Simulation summary

DFT (r2SCAN) gives Al4CoCu4Ni in No. 8 (at 4.5 GPa) a mean density of states in a window of roughly ±0.2 eV centred on E_F of 0.497 states/eV per atom.

DFT (r2SCAN) gives Mg6PtRh5 in No. 71 a formation energy per atom of -0.6 eV/atom.